Simulation summary

Rb2KSnBr5 (space group Cmc21) | r2SCAN+rVV10 | energy above hull 54 meV/atom | cohesive energy 3.07 eV/atom | density 3.84 g/cm³ | formation energy with spin-orbit coupling -1.569 eV/atom